formula	symmetry	case	functional	result
KYCo2O5	P4/mmm	-	r²SCAN+U+rVV10	density 5.01 g/cm^3
tetragonal TiSnPb2O6	P4mm, tetragonal	-3% uniaxial strain along [100]	PET-OMAD-S (machine-learned potential)	volume per atom 13.0 Å^3/atom